DFT results

Hg0.125Zn0.375Mg0.5S0.4375Se0.5625/Si0.125Ge0.875 on Ge(110) by HSE06 + spin-orbit coupling => valence band step from the second layer to the first layer -1.782 eV, calculated bandgap of the first layer 2.646 eV, calculated bandgap of the second layer 0.767 eV
IrAsSe (P2₁3) by r2SCAN shifted to the HSE06 gap => direct absorption coefficient at 589 nm 0.00 per μm, theoretical maximum power conversion efficiency of a 0.5 μm thick solar cell from direct absorption 9.7 %
A15 V₃Ga by r2SCAN-L => calculated electronic band gap 0.00 eV [experimental value: band gap = 0 eV (β, Cr3Si type, a metal, no gap)]
Si₅CSn₄ (R3m), pressurized to 6 GPa by GFN1-xTB (tight binding) => mean atomic volume 21.4 Å3/atom
Ca₂Pd₆Sn (P3̄m1) by HSE => calculated electronic band gap 0.00 eV
RbKS2 (P-62m) by HSE => calculated smallest valence-to-conduction band separation at the same k-point 2.83 eV, calculated E_gap with SO coupling 2.63 eV
Nd2Zr2O7 (Fd-3m), temperature: 300 by Boltzmann equation in the hybrid HSE06 => HSE06-BTE average phonon linewidth normalized by frequency at 300 K 10.79 %
Ag₅Se₂F (Cm) by r²SCAN => solar absorptance at zero transmittance 66 %, light transmittance τv of a 10 nm layer 45 %, spectral width of the hyperbolic regime 0.00 eV, average interband contribution to Im(ε) in the 800–2500 nm range 8.3
ScTaCo₂Bi₂ (Pmn2₁), (100) surface plane, film thickness 6.4 Å by GGA-PBEsol => specific surface energy 1.66 J/m²
Li3BiTe4 (Cmmm) by HSE (remark: without LO-TO splitting) => maximum zone-center phonon frequency (no LO-TO splitting) 265 cm^-1
epitaxial BaTiO₃/Ge (100) stack, with 6 added O atoms by r2SCAN+rVV10 (remark: an idealized interface; not checked against measurements) => inverse interface capacitance (electronic response only) 8.1 m²/F, added EOT (electronic response only) 2.8 Å
Hf₅PdZn₄ (P4/mmm) by r²SCAN => average Hf Bader charge 1.17 e, average Pd Bader charge -1.58 e, average Zn Bader charge -1.07 e